Computed values

r²SCAN+U run on FeO [P21/c] finished: energy of the lowest non-altermagnetic order relative to the lowest altermagnetic order = -18.5 meV per magnetic atom